crystal; space group; case; functional; bulk modulus B0 [GPa]; experimental value
cubic molybdenum monocarbide; -; -; GGA-PBE; 336; -
tetragonal NiBe6BC2; I4/mmm; spin-unpolarized; r²SCAN; 200; -
Cu3Pt; Pm-3m; -; PET-OMAD-S (machine-learned potential); 185; -
SrMg3O4; Pm-3m; -; PBE+D3(BJ); 128; -
cubic K3AgCl4; Pm-3m; -; GGA-PBEsol; 24; -
tetragonal KNaRu4As4; P4/mmm; -; r²SCAN; 63; -
tetragonal Ta2RuCu; P4mm; -; PET-OMAD-S (machine-learned potential); 218; -
NaCl-type zirconium monosulfide; -; -; GGA-PBE; 135; -
cubic IrPd3; Pm-3m; -; PET-OMAD-S (machine-learned potential); 226; -
NiRuAl2; P4/mmm; -; PET-OMat-S (machine-learned potential); 170; -
rhombohedral ZrVWC2; R3m; -; GGA-PBEsol; 243; -
rock-salt burnt lime; Fm-3m; under 4 GPa pressure; PET-OMAD-S (machine-learned potential); 127; CaO (cubic, Fm-3m) at ambient pressure: bulk modulus 114.7 GPa
Re2Co2BeSi; Cmcm; -; r²SCAN; 317; -
hexagonal Mo2AsN; P-6m2; -; r²SCAN; 256; -
orthorhombic NaAgSe; Fddd; spin-unpolarized; r2SCAN+rVV10; 31; -
Mo3Ni; Pm-3m; -; DFT-LDA; 279; -